K2Ba6Cd7Sn9Ge30 [R3] was studied in r²SCAN+rVV10, where its conventional cell volume (hexagonal axes, Z = 3) equals 4246 Å³. Ti4NbC4 [C2/m] was studied in r2SCAN, where its unit cell volume (18 atoms) equals 208.3 Å³. germanium-III was studied in GFN1-xTB (tight binding), where its volume of the conventional unit cell equals 268.3 Å³, its number of atoms in the cell equals 12 and its volume per atom equals 22.36 Å³. Within PBEsol, NaAlSiO4 [I-4] is found to have a unit cell volume (14 atoms) of 186.8 Å³. Within r2SCAN, Ba2LuHfHO5 [Pmc2_1] is found to have a unit cell volume (Z = 2) of 303.2 Å³. CuAu-ordered CuGaS2 [P-4m2] was studied in LDA, where its cell volume equals 71.16 Å³ and its number of atoms in the cell equals 4. V6MoFe [P4/mmm] was studied in r2SCAN, where its unit-cell volume (8 atoms) equals 105.8 Å³. Cd4HgSeTe4 [Imm2] was studied in HSE06, where its volume of the unit cell equals 681.0 Å³ and its number of formula units Z equals 2. Within AM05, cobalt diantimonide [I4/mcm] is found to have a cell volume (12 atoms) of 222.8 Å³. Within r2SCAN, Ni2HfSn [P6_3/mmc] is found to have a unit-cell volume of 124.6 Å³ and a number of formula units Z of 2. Sc2SbTe [P4/mmm] was studied in OFR2, where its conventional cell volume equals 98.91 Å³, its number of formula units Z equals 1 and its volume per atom equals 24.73 Å³. Within r²SCAN+rVV10, bismuth disulfide [C2/m] is found to have a unit cell volume of 320.3 Å³ and a number of formula units Z of 4. Zn6S5Te [P3m1] was studied in Stillinger-Weber (force field), where its cell volume equals 257.9 Å³ and its number of formula units Z equals 1. Within PBEsol, Hf3P2S3 [P-62m] is found to have a unit-cell volume (8 atoms) of 150.0 Å³. zirconium orthogermanate [I4_1/a] was studied in PBEsol, where its conventional cell volume (24 atoms) equals 248.9 Å³. Ru3Si2 [P-6m2] was studied in LDA, where its conventional cell volume equals 71.17 Å³, its number of atoms in the cell equals 5 and its volume per atom equals 14.23 Å³.